Calculated properties

| crystal | space group | theory | result |
|---|---|---|---|
| CuBaB₂O₅ | C2, #5 | r2SCAN+rVV10 | unit-cell volume (Z = 2) 231.7 Å³ |
| Sr3CaCu2 | P4/mmm | DFT-PBEsol | unit cell volume 189.8 Å³; number of formula units Z 1 |
| Al₃GaN₄ | I-42m, #121 | SevenNet-0+D3(BJ) (machine-learned potential) | conventional cell volume 171.1 Å³; number of formula units Z 2; volume per atom 10.69 Å³ |
| NpRb₃F₆ | C2, #5 | DFT (r2SCAN) | unit cell volume (20 atoms) 443.0 Å³; volume per atom 22.15 Å³ |
| Cs3H(SH)2 | C2 | DFT (r2SCAN) | unit cell volume 446.1 Å³; number of atoms in the cell 16 |
| La5Zn4Al | P4/mmm | DFT (r2SCAN) | unit cell volume (10 atoms) 267.2 Å³; volume per atom 26.72 Å³ |
| MnCo2Ga4 | P4/mmm | DFT (r2SCAN) | unit cell volume (7 atoms) 95.62 Å³ |
| GaYSc₆O₁₂ | R-3, #148 | DFT (r2SCAN) | volume of the unit cell (hexagonal axes, 60 atoms) 721.1 Å³ |
| Nb₂O₅ (niobia) | C2/m, #12 | DFT-PBEsol | unit cell volume 241.8 Å³; number of formula units Z 2; volume per atom 17.27 Å³ |
| Al₁₇Ni₉O₃₄ | C2/m, #12 | r2SCAN+U | unit-cell volume (Z = 2) 1182 Å³ |
| SnGe7 | Pmm2 | DFT-PBEsol | conventional cell volume 193.9 Å³; number of formula units Z 1 |
| Pb₅Ge₂Sn₃ | Imm2, #44 | DFT (r2SCAN) | unit cell volume 717.6 Å³; number of formula units Z 2 |
| PbNi₂O₄ | Fd-3m, #227 | hybrid DFT (HSE06) | unit-cell volume 653.0 Å³; number of formula units Z 8 |
| TiNbMn4 | P-3m1 | SevenNet-0 (machine-learned potential) | cell volume V (Z = 2) 155.8 Å³ |
| Cu₄AgCo₃ | Pmm2, #25 | SevenNet-l3i5 (machine-learned potential) | conventional cell volume (Z = 1) 98.44 Å³ |
| Ag₂Sc | I4/mmm, #139 | rVV10 | cell volume 115.3 Å³; number of formula units Z 2 |
| CuAlS2 | P42/m | hybrid DFT (HSE06) | unit cell volume (8 atoms) 207.6 Å³ |
| Pb₂STe | P4/mmm, #123 | DFT-PBEsol | unit cell volume 119.6 Å³; number of atoms in the cell 4 |
| CuCa₅ | P4/mmm, #123 | PET-OMAD-S (machine-learned potential) | conventional cell volume (Z = 1) 201.9 Å³ |
| ZrHf₃O₈ | Immm, #71 | MACE-MPA-0 (machine-learned potential) | unit-cell volume 309.2 Å³; number of formula units Z 2 |
| In3GaAs4 | Pmm2 | WC | volume of the conventional unit cell 218.5 Å³; number of formula units Z 1; volume per atom 27.31 Å³ |
| ZnGaHf | Imma, #74 | DFT-PBEsol | conventional cell volume (Z = 4) 191.7 Å³ |
| In2CS | R3m | DFT-PBEsol | volume of the unit cell (hexagonal axes, 12 atoms) 247.2 Å³ |
| InAlSc₂N₄ | Pmm2, #25 | DFT (LDA) | cell volume V 85.32 Å³; number of formula units Z 1; volume per atom 10.66 Å³ |